Simulation summary

* Zr2ZnGa9 (space group P4/mmm, no. 123): r2SCAN E_above_hull 114 meV/atom, cohesive energy (E_coh) 3.44 eV/atom, density of states at the Fermi energy 0.49 per eV per atom, band value of the electronic specific heat coefficient 13.9 mJ/(mol K²), density 7.09 g/cc
* SrAu6Bi2 (space group Immm): r2SCAN E_above_hull 105 meV/atom, cohesive energy (E_coh) 3.21 eV/atom, density of states at the Fermi energy 0.37 per eV per atom, band value of the electronic specific heat coefficient 7.83 mJ/(mol K²), density 12.91 g/cc, formation energy with SOC -0.179 eV/atom
* CrPt5 (space group P-62m, no. 189): r2SCAN E_above_hull 91 meV/atom, cohesive energy (E_coh) 5.46 eV/atom, density of states at the Fermi energy 1.19 per eV per atom, band value of the electronic specific heat coefficient 16.86 mJ/(mol K²), density 18.81 g/cc, formation energy with SOC -0.140 eV/atom
* YbAgSn (space group P-6m2, no. 187): r2SCAN E_above_hull 0.0 meV/atom, cohesive energy (E_coh) 3.30 eV/atom, density of states at the Fermi energy 0.82 per eV per atom, band value of the electronic specific heat coefficient 5.79 mJ/(mol K²), density 9.30 g/cc, formation energy with SOC -0.584 eV/atom